Calculated properties

Pm-3m HoTl(110) on F-43m InSb(110) | r²SCAN+rVV10 | shortest nearest-neighbour distance across the interface: 2.93 Å | interface dipole (ID): -0.311 eV
sodium chromium hafnium oxide (NaCrHfO$_{4}$) (#74) | HSE | calculated bandgap energy: 4.59 eV
Ba2Mg2B2TeO10 (Cmce) | HSE | calculated bandgap energy: 5.13 eV
Lu$_{2}$PSe (#141) | r²SCAN+rVV10 | elastic shear modulus: 66 GPa | elastic modulus (E): 160 GPa